First-principles data

compound & symmetry & theory & remark & net moment [μB/formula unit] \\
\hline
Cr3AlN2 & P63/mmc & DFT (PBEsol) & another spin order may be lower & 4.18 \\
Bi2Tc6Zr8SrBa & Pmma & r2SCAN meta-GGA & - & 0.00 \\
ThLiNSe & P4/nmm & r2SCANh & - & 0.00 \\
AgCo & P-6m2 & DFT (PBEsol) & another spin order may be lower & 1.68 \\
Cr3Rb2CsSe6 & Cm & HSE06 hybrid DFT & another spin order may be lower & 9.0 \\
CuAu-ordered CuInTe2 & P-4m2 & r2SCAN+rVV10 & - & 0.00 \\
AlYTeO6 & P-31c & r2SCAN meta-GGA & - & 0.00 \\
BiFeO5As & P-1 & r2SCAN+U & - & 0.00 \\
C14H10O6U & C2/m & r2SCAN+rVV10 & - & 0.00 \\
Sn2MnCs4O7 & P-1 & PBE+U & another spin order may be lower & 5.00 \\
MoBr3 & R-3c & r2SCAN+U+rVV10 & - & 3.0 \\
double half-Heusler NiFeTi2Sb2 & - & r2SCAN meta-GGA & - & 0.00 \\
tetragonal CsO2 & I4/mmm & r2SCAN meta-GGA & in its own antiferromagnetic order & 0.00 \\
AgC6N5H4 & P-1 & r2SCAN+rVV10 & - & 0.00 \\
Tl12Pd11Co & Fmmm & r2SCAN meta-GGA & - & 0.00 \\
CoBaF6 & R-3m & mBEEF & other calculations of this phase find no net moment & 5.00 \\
FeY4B14 & P4/mnc & r2SCAN meta-GGA & - & 0.00 \\
AlGa2Sc5 & I4/mcm & r2SCAN meta-GGA & - & 0.83 \\
Sc3BSe6 & P1 & r2SCAN+rVV10 & - & 0.00 \\
Pt2Ba & P6/mmm & r2SCAN+rVV10 & - & 0.00 \\
VFeO2F4 & P31 & r2SCAN meta-GGA & another spin order may be lower & 1.66 \\
Sm63Ba & Fm-3m & r2SCAN meta-GGA & 4f moments left out & 0.00 \\
Au3Cr & Pm-3m & DFT (PBEsol) & not the ground state & 0.00 \\
Ni2Pd4Fe8CuMn & I4/mmm & DFT (PBEsol) & doubtful; another spin order may be lower & 23.32 \\
Hf2Se & P63/mmc & r2SCAN meta-GGA & - & 0.00 \\
vacancy-ordered double perovskite PtRb2Br6 & - & r2SCAN meta-GGA & - & 0.00 \\
KLa2NbO6 & P21/c & r2SCANh & - & 0.00 \\
Al3Pd2Sr & P6/mmm & r2SCAN meta-GGA & - & 0.00 \\
Be4P2S & I-4m2 & r2SCAN+rVV10 & - & 0.00 \\
Fe7Ge & Im-3m & r2SCAN meta-GGA & - & 18.1 \\
CuTmO2 & P63/mmc & r2SCAN meta-GGA & 4f moments left out & 0.00 \\
Sc16CsN16 & I-42m & r2SCAN meta-GGA & - & 0.00 \\